Simulation summary

Compound & Symmetry & Case & Functional & Remark & Result \\
\hline
Ge2 In3 Ir1 Sc3 & P-62m & - & r2SCAN meta-GGA & - & resistivity times mean free path along worst axis 35.9 ×10⁻¹⁶ Ω m² \\
Al1 Ca3 Na3 Sb4 & P63mc & - & r2SCAN+rVV10 & - & formation energy -0.9 eV/atom \\
Ga1 La2 O2 & I4/mmm & - & HSEsol+SOC & - & volume 22 Å³/atom \\
Y3Ga7Al2 & Cmmm & - & r2SCAN meta-GGA & - & field gradient Vzz (Al) -0.18 ×10²¹ V/m²; field gradient's asymmetry (Al) 0.15; quadrupole coupling size (Al) 0.629 MHz; highest NQR line (Al) 0.188 MHz \\
Bi1 Pd1 Yb1 & F-43m & neutral Pd self-interstitial (Pd_i), 24 atoms per supercell, pure elements as reference & GGA-PBEsol & - & formation energy -0.3 eV \\
Hf6 Sb2 V1 & P-62m & - & BEEF-vdW & - & volume 21 Å³/atom \\
Cs2 Na1 O4 V1 & P21/m & T = 300 K & r2SCAN meta-GGA & - & median free path (heat carriers) 13 nm; median speed (heat carriers) 1.9 km/s; median lifetime (heat carriers) 6.8 ps \\
Cl3 La3 O7 Si2 & P21 & - & r2SCAN meta-GGA & signs depend on the cell's orientation & piezoelectric stress coefficient (e34) -0.27 C/m²; piezoelectric stress coefficient (e36) 0.16 C/m² \\
Bi1 O6 Os1 Ti1(110) & Pna21 & - & r2SCAN meta-GGA & - & surface ionization energy 4.5 eV \\
zinc-blende ZnSe & F-43m & vacancy of Zn next to a vacancy of Zn & HSE06 hybrid DFT & v_Zn–v_Zn can rearrange into a lower defect & metastable transition level above valence band (-1/-2) 0.69 eV; metastable transition level below conduction band (-1/-2) 1.73 eV \\
Ni2 W1 Zn1 & P4/mmm & - & r2SCAN meta-GGA & - & plasma frequency 5.51 eV; rms Fermi velocity 4.74 ×10⁵ m/s; resistivity times mean free path 8.53 ×10⁻¹⁶ Ω m²; lowest plasma frequency 4.42 eV; highest plasma frequency 5.98 eV; resistivity times mean free path along best axis 7.52 ×10⁻¹⁶ Ω m² \\
O10 Re2 Y3 & C2/m & - & r2SCAN meta-GGA & - & volume 12 Å³/atom \\